We ran DFT (r2SCAN) on CuBeAsO₄ (#82) and found that its distance to the next valence band is 0.43 eV.

We ran r²SCAN + spin-orbit coupling on HfTi₂Pd₄Sb₄ (#121) (remark: The undoped crystal's own electrons and holes change the coefficient by 10 μV/K or more up to 10¹⁸ per cm³ at 600 K and up to 10¹⁹ at 900 K, and the second set's often at heavier doping and lower temperature too. Those values hang on the gap, and on giving electrons and holes the same relaxation time) and found that its undoped Seebeck coefficient (600 K) is 103 μV/K and its undoped Seebeck coefficient (900 K) is 69 μV/K.

When FeCo₂Ir (#123) is calculated with DFT (r2SCAN) (remark: metallic, and in good metals electrons carry most of the heat), the bulk over shear modulus is 2.71, the longitudinal sound speed is 5.26 km/s, the transverse sound speed is 2.62 km/s, the mean sound speed is 2.94 km/s, the Debye temperature is 378 K and the minimum lattice thermal conductivity is 1.1 W/(m K).

When MoSe₃ (#14) is calculated with DFT (LDA), the density of states within about 0.4 eV of the Fermi level is 0.442 states/eV per atom.

We ran DFT (PBEsol) on Si₃Ge₄ (#12) (at 1 GPa) and found that its hole mass (harmonic mean over directions) is 0.137 m_e.

We ran r²SCAN+rVV10 on PdBi₃ (#204) and found that its states at the Fermi level per eV per atom of its element (Pd 4d) is 0.31, its states at the Fermi level per eV per atom of its element (Bi 6s) is 0.078 and its states at the Fermi level per eV per atom of its element (Bi 6p) is 0.46.

When Mg₄MnPd₅ (#123) is calculated with DFT (r2SCAN), the shear modulus is 50.5 GPa, the Young's modulus is 131 GPa, the Poisson ratio is 0.30, the density is 7.32 g/cm³, the hydrostatic bulk modulus is 110 GPa and the universal anisotropy index is 1.1.

When Sr₂YAgSe₄ (#10) is calculated with hybrid DFT (HSE06), the computed smallest direct gap is 2.171 eV.

When TiIr (P4/mmm) is calculated with DFT (r2SCAN), the percent change of axes for 1 percent of volume (a) is 0.33 and the percent change of axes for 1 percent of volume (c) is 0.34.

When a (110) film of La2Sc (about 10 Å thick, with Ce for the outermost La) is calculated with DFT (PBEsol), the density of states within about 0.2 eV of the Fermi level is 3.465 states/eV per atom, the spin polarisation near the Fermi level is 38.58 % and the largest spin moment on one atom is 0.726 μB.

When the (001) facet of Eu₂SiN₃ (#64) (terminated by N over Eu) is calculated with DFT (r2SCAN), the outer atoms move out from slab middle (N) is -0.15 Å.

We ran DFT (r2SCAN) on NaCu₂(SeO₄)₂(OH)₂ (#12) and found that its bulk modulus is 48 GPa.

We ran DFT (r2SCAN) on CaLa₂ZrO₆ (#146) (at 300 K) and found that its lattice thermal conductivity (a) is 4.9 W/(m K), its lattice thermal conductivity (b) is 4.9 W/(m K) and its lattice thermal conductivity (c) is 4.3 W/(m K).

We ran DFT (r2SCAN) on SrNiGe (#12) and found that its elastic constant (C46) is 10.0 GPa.

We ran r²SCAN+DMFT at 600 K with a fixed double counting on L12 MnZn₃ (double counting: fixed, bands: r2scan, kelvin: 600) and found that its magnetic ions' share of the states at the poorer edge of the gap by DMFT, taken as 0 if there is no gap or a wide band sets it is 0.00 %.

We ran DFT (r2SCAN) on SrPb5Te6 (C2/m) (on the lattice of SrCa5Te6) and found that its computed band gap is 1.33 eV.

When ordered CdS₀.₅Se₀.₂₅Te₀.₂₅ (#82) is calculated with DFT (PBEsol) (remark: doubtful), the mean electronic relative permittivity is 7.645, the mean lattice thermal conductivity at 300 K is 5.135 W/(m K), the lattice thermal conductivity across the c axis at 300 K is 5.054 W/(m K), the lattice thermal conductivity along the c axis at 300 K is 5.296 W/(m K), the mean lattice thermal conductivity at 300 K with a single isotope of each element is 5.214 W/(m K) and the long-wavelength refractive index (mean over directions) is 2.765.

When CdInAsS (R3m) is calculated with WC, the lowest optical phonon at the zone centre (negative if imaginary) is 39.44 cm⁻¹.

We ran DFT (r2SCAN) on Hf3Pt4Zn2 (C2/m) and found that its permittivity at 633 nm (ε1) is -1.5 and its permittivity at 633 nm (ε2) is 16.

We ran DFT (r2SCAN) on amorphous SiO₂/largely crystalline HfO₂ with a layer of B-Lu oxide containing 50% B and 50% Lu (remark: a learned potential made the glass) and found that its threshold shift is -0.141 V, its added thickness is 2.315 Å and its energy per cation from its crystalline oxide is 0.162 eV.

We ran DFT (r2SCAN) on TaZnAl₂ (#139) and found that its elastic constant (C11) is 221 GPa, its elastic constant (C12) is 144 GPa, its elastic constant (C13) is 64.8 GPa, its elastic constant (C33) is 293 GPa, its elastic constant (C44) is 108 GPa and its elastic constant (C66) is 166 GPa.

When mobile electrons in BaAg₂GeS₄ (#121) is calculated with r²SCAN + spin-orbit coupling, the Seebeck coefficient at 900 K (doping 1e+18 per cm³) is -459 μV/K, the Seebeck coefficient at 900 K (doping 1e+19 per cm³) is -267 μV/K and the Seebeck coefficient at 900 K (doping 1e+20 per cm³) is -112 μV/K.

We ran DFT (r2SCAN) on Hf6FeTe2 (P-62m) and found that its elastic constant (C11) is 214 GPa, its elastic constant (C12) is 98.8 GPa, its elastic constant (C13) is 81.2 GPa, its elastic constant (C33) is 202 GPa and its elastic constant (C44) is 86.3 GPa.

When Mo₂S₃ (#11) is calculated with DFT (r2SCAN), the hydrostatic bulk modulus is 105 GPa.